Computed values

With PBEsol on HSE06 bands + spin-orbit coupling, we obtain for ZnWN2 [P63/mmc] ((10-10) biaxial strain, ε = -0.75%) an orientation-averaged electron mobility at 300 K of 102.8 cm²/Vs, an electron mobility μ_n (avg. in strained plane, T = 300 K) of 110.4 cm²/Vs, an electron mobility perpendicular to the strained plane at 300 K of 87.47 cm²/Vs, an isotropically averaged hole mobility (T = 300 K) of 84.65 cm²/Vs, a ⟨μ_h⟩ in the strained plane (300 K) of 82.32 cm²/Vs and a 300 K hole mobility in the direction normal to the strained plane of 89.31 cm²/Vs.
With PBEsol on HSE06 bands + spin-orbit coupling, we obtain for Al2BP3 [I-4m2] (+4.5% shear strain between [110] and [001]) an orientation-averaged electron mobility at 300 K of 479.3 cm²/Vs and an isotropically averaged hole mobility (T = 300 K) of 334.2 cm²/Vs.
Calculations on InAlN2 [R-3m] (at 7.5 GPa) with PBEsol on HSE06 bands + spin-orbit coupling yield an orientation-averaged electron mobility at 300 K of 739.7 cm²/Vs, an electron mobility (⊥ c, 300 K) of 698.0 cm²/Vs, an electron mobility parallel to c at 300 K of 823.2 cm²/Vs, an isotropically averaged hole mobility (T = 300 K) of 83.78 cm²/Vs, a mobility of holes parallel to the basal plane at T = 300 K of 59.29 cm²/Vs and a hole drift mobility μ_p (∥ c, T = 300 K) of 132.8 cm²/Vs.